Simulation summary

compound; space group; case; method; average isomer shift relative to NpAl2 [mm/s]
Rb2TlNp2O7; P-1; 237Np Mössbauer spectroscopy; r²SCAN; -46